tetragonal YMg2Ag2 [#139] by r²SCAN -> plasma energy 6.06 eV, √⟨v_F²⟩ 7.41 ×10⁵ m/s, product of resistivity and mean free path 10.3 ×10⁻¹⁶ Ω m², lowest Drude plasma frequency 5.68 eV, ħω_p (max) 6.25 eV, resistivity scaling figure of merit ρλ for the best axis 9.65 ×10⁻¹⁶ Ω m²
orthorhombic ZrPd2Pt [#63] by r²SCAN -> plasma energy 3.33 eV, √⟨v_F²⟩ 4.95 ×10⁵ m/s, product of resistivity and mean free path 25.5 ×10⁻¹⁶ Ω m², lowest Drude plasma frequency 2.80 eV, ħω_p (max) 3.91 eV, resistivity scaling figure of merit ρλ for the best axis 16.3 ×10⁻¹⁶ Ω m²